DFT results

- Fe2HgCl8 [C2/m]: r2SCAN+U+rVV10 unit cell volume 587.8 Å³, number of formula units Z 2
- CaCrH5 [Pnma]: r2SCAN unit cell volume (Z = 4) 248.1 Å³
- PtIrFe6Ti8 [I4/mmm]: PBEsol unit cell volume (32 atoms) 417.4 Å³
- calcite-type GaBO3: r2SCAN unit cell volume (hexagonal axes, 30 atoms) 257.1 Å³
- Al2Tm5Ge [Fmmm]: r2SCAN unit cell volume 1548 Å³, number of formula units Z 8
- SnCs2Cl3Br [I4mm]: MACE-MPA-0 (machine-learned potential) unit cell volume (14 atoms) 572.8 Å³
- ZrHgH6 [R-3m]: PBEsol unit cell volume (hexagonal axes) 197.1 Å³, number of formula units Z 3
- TaP [P-6m2]: r2SCAN unit cell volume (Z = 1) 31.56 Å³, volume per atom 15.78 Å³
- HfPbO3 [R3m]: PET-OMat-S+D3(BJ) (machine-learned potential) unit cell volume (hexagonal axes) 214.8 Å³, number of atoms in the cell 15
- CsBiInF7 [Amm2]: HSE06 unit cell volume 358.6 Å³, number of formula units Z 2
- BeFeB [Pnma]: r2SCAN unit cell volume 97.44 Å³, number of formula units Z 4
- LaBr2F [Pnma]: r2SCAN unit cell volume (Z = 4) 467.2 Å³, volume per atom 29.20 Å³
- MnTi2GeO6 [P1]: r2SCAN+U unit cell volume 243.6 Å³, number of formula units Z 2
- Mo2SeTe3 [P3m1]: LDA unit cell volume 135.4 Å³, number of formula units Z 1
- LiCaCoO6H6 [P-31c]: r2SCAN+rVV10 unit cell volume (Z = 2) 238.5 Å³
- Fe5Cr2 [I4/mmm]: PBEsol unit cell volume (Z = 2) 153.0 Å³